Computed values

LiH(100)/SrTiO₃(100) | r²SCAN+rVV10 | work of separation W_sep 1.48 J/m2 | minimum distance across the interface d_min 1.97 angstrom | interfacial dipole -0.198 eV
hexagonal Si₃N₄(0001)/RbLaS₂(0001), fit 2 | r²SCAN+rVV10 | work of separation W_sep 0.199 J/m2 | minimum distance across the interface d_min 2.90 angstrom | interfacial dipole 1.86 eV
In₂Si₂O₇(110)/cubic PbTiO₃(100) | r²SCAN+rVV10 | work of separation W_sep 1.28 J/m2 | minimum distance across the interface d_min 2.06 angstrom | interfacial dipole 0.225 eV
FePt(001)/Cu₃TaS₄(100) | r²SCAN+rVV10 (remark: this method failed a lab check: work of separation) | work of separation W_sep 1.77 J/m2